{"compound": "TaPt2Se4Te2", "space_group": "Cm, no. 8", "method": "rev-vdW-DF2", "mean distance from the Ta site to its 8 nearest neighbours [Å]": 2.769}